+2% strained Ir(111) at 100 Pa and 300 °C by PBE (remark: counted from water less hydrogen) → energy of adsorbed O 0.95 eV
Rh3Au-covered osmium (0001) strained by +0.7% and held at 110 °C under 10000 Pa by RPBE (remark: counted from water less hydrogen) → energy of adsorbed O 0.61 eV
Ir/Ru(0001) with an interlayer of Re (80 °C, 100 Pa) by RPBE (remark: counted from water less hydrogen) → energy of adsorbed O 1.29 eV
Rh(111), 135 °C, 100 Pa by PBE (remark: counted from water less hydrogen) → energy of adsorbed O 0.68 eV